{"compound": "W₄GaGe", "space_group": "P4/mmm", "method": "SCAN+rVV10", "D(E) averaged from about 0.2 eV below to about 0.2 eV above EF [states/eV per atom]": 0.738}
{"compound": "Ba₂CuUO₆", "space_group": "I4/m", "system": "T/K = 300", "method": "r²SCAN", "cubic-to-harmonic force ratio in percent at classical thermal displacements": 15, "4ph percentage of the scattering rate of heat-carrying modes": 18, "percent of lattice heat conduction due to interband phonon tunneling": 16}
{"compound": "Zr₄NiP", "space_group": "P4/mcc", "method": "r²SCAN", "electron-phonon coupling strength": 0.58, "percentage of the electron-phonon coupling constant λ from the three lowest branches [%]": 21, "superconducting transition temperature [K]": 2.4, "anisotropic Tc [K]": 2.4, "McMillan Tc [K]": 2.7, "critical temperature Tc estimated with the Allen–Dynes equation [K]": 2.8}
{"compound": "Cs₂ZrCl₄Br₂", "space_group": "C2/m", "system": "(001) surface, film thickness 12.2 Å", "method": "TM", "surface electron affinity (EA) [eV]": 3.09}
{"compound": "Y5As4S", "space_group": "I4/m", "method": "r²SCAN", "resistivity × MFP, worst axis [×10⁻¹⁶ Ω m²]": 33.0}
{"compound": "YTiSbO₆", "space_group": "Pna2₁", "method": "Meep, on r2SCAN with the gap of HSE06", "flat-lens zone efficiency at λ = 532 nm [%]": 32.2}
{"compound": "Sc₃Te₂Se", "space_group": "P3̄m1", "method": "vdW-DF3-opt2", "wavenumber of the lowest-lying optical phonon at the Brillouin zone centre (negative if imaginary) [cm^-1]": 97.63}
{"compound": "alpha-cristobalite silicon(IV) oxide", "space_group": "P4₁2₁2", "method": "r²SCAN", "bulk modulus B0 [GPa]": 15, "experiment": "bulk modulus = 16.4 GPa (α-cristobalite, 298 K, adiabatic, Voigt-Reuss-Hill average)"}